Simulation summary

Compound & Symmetry & Theory & Result \\
\hline
Sc3Ru2Ir & P4/mmm & HSE & unit cell volume (Z = 1) 97.48 Å³; volume per atom 16.25 Å³ \\
NiAg2Si & I4/mmm & GGA-PBEsol & unit cell volume 112.9 Å³; number of formula units Z 2 \\
Sc4CoRu3 & I4/mmm & r²SCAN & unit cell volume (16 atoms) 258.7 Å³ \\
Y3OsC & Cmcm & GGA-PBEsol & unit cell volume 406.2 Å³; number of atoms in the cell 20 \\
alpha-quartz SiO2 & P3221 & BKS (force field) & unit cell volume (9 atoms) 114.5 Å³; volume per atom 12.72 Å³ \\
Mg6Ga2O9 & R-3m & r²SCAN & unit cell volume (hexagonal axes) 516.1 Å³; number of atoms in the cell 51 \\
Sc2S & P-3m1 & WC & unit cell volume (3 atoms) 60.32 Å³; volume per atom 20.11 Å³ \\
La3Mg2Cu4 & C2/m & r²SCAN & unit cell volume 409.7 Å³; number of atoms in the cell 18; volume per atom 22.76 Å³ \\
In2Al2As2SbP & Pm & LDA & unit cell volume 203.1 Å³; number of atoms in the cell 8; volume per atom 25.39 Å³ \\
Sr2CaMgZn2N4 & Amm2 & rev-vdW-DF2 & unit cell volume (20 atoms) 344.1 Å³ \\
Ag4SeO4 & I-4 & HSEsol & unit cell volume (18 atoms) 285.1 Å³; volume per atom 15.84 Å³ \\
beta-PtAl & - & MEAM (force field) & unit cell volume 28.05 Å³; number of atoms in the cell 2; volume per atom 14.03 Å³ \\